Crystal; Symmetry; Case; Functional; Result
AlGaAcH; P3m1; -; r2SCAN meta-GGA; "mean Bader basin volume (Ac) 26.1 Å³; mean Bader basin volume (Ga) 33.0 Å³; mean Bader basin volume (Al) 11.6 Å³; mean Bader basin volume (H) 8.9 Å³"
Li7N2Br; Cmmm; -; r2SCAN meta-GGA; "energy above hull 4 meV/atom; cohesive energy 2.91 eV/atom; density 1.99 g/cm³"
PbHf2C MAX phase (11-20); -; 5.0 Å thick film; rev-vdW-DF2; work function 3.7 eV
ZrCu4S4; I-42m; (110) biaxial strain, ε_∥ = +1.6%, ε_⊥ = 0; DFT (PBEsol); "lowest optical phonon at the zone centre (negative if imaginary) 62.24 cm⁻¹; mean electronic relative permittivity 9.027; long-wavelength refractive index (mean over directions) 3.005"
CoFeB2; P2_1/m; -; r2SCAN meta-GGA; magnetic moment 0.0 μB/atom
InZr2ScN; P4/mmm; -; r2SCAN meta-GGA; states at the Fermi level 0.59 per eV per atom
löllingite (FeAs2); -; Sn_As center, optimal growth conditions for forming the defect; r2SCAN with HSE06 band edges; formation energy with Fermi level at valence band top (charge -1) 2.00 eV
AgLaBaS3; C2/m; -; r2SCAN+rVV10; formation energy -1.9 eV/atom
ordered Cd0.5Hg0.5Se0.25Te0.75; Cm; -; Stillinger-Weber (force field); "transverse speed of sound in a polycrystal 1.623 km/s; elastic Debye temperature 169.9 K"
Hf3Pt12Al; P4/mmm; -; r2SCAN meta-GGA; "wavelength (dip in reflectance) 510 nm; reflectance (dip in reflectance) 54 %"
ordered Cd0.5Zn0.5Te (11-20); R3m; outermost layer CdZnTe2, subsurface CdZnTe2, from the bulk band edges; r2SCAN+rVV10; surface ionization energy 5.3 eV
Sr2LaGaO5; Fmmm; Li on Sr's site, site 8g at 0.17 0 0, in the growth that favours it most; r2SCAN with HSE06 band edges; formation energy with Fermi level in mid gap -0.18 eV
Cs3Mn2O4; P21/c; -; r2SCAN+U shifted to the HSE06 gap; "calculated onset above band gap 0.51 eV; onset of direct absorption at 10 per μm 4.62 eV; direct absorption at 589 nm 0.00 per μm; efficiency of an ideal solar cell 0.5 μm thick by direct absorption 3.7 %"
ZrBa4N4; P-1; temperature: 300; Boltzmann equation in the hybrid HSE06; "mean lattice thermal conductivity at 300 K by the Boltzmann equation in HSE06 1.07 W/(m K); lattice thermal conductivity in its worst direction at 300 K by the Boltzmann equation in HSE06 0.94 W/(m K); ratio of the best direction's lattice thermal conductivity to the worst's at 300 K by the Boltzmann equation in HSE06 1.36; mean width of the phonons, as a share of their frequency, at 300 K by the Boltzmann equation in HSE06 7.20 %; share of the lattice thermal conductivity that is tunnelling between modes at 300 K by the Boltzmann equation in HSE06 38.43 %"
SnAu2Y; P6_3/mmc; -; r2SCAN meta-GGA; "states at the Fermi level per eV per atom of its element (Y 4d) 0.62; states at the Fermi level per eV per atom of its element (Au 5d) 0.097; states at the Fermi level per eV per atom of its element (Sn 5s) 0.046; states at the Fermi level per eV per atom of its element (Sn 5p) 0.51"
GaRhGd; Cmcm; -; PET-OMat-S (machine-learned potential); lowest optical phonon at the zone centre (negative if imaginary) 72.71 cm⁻¹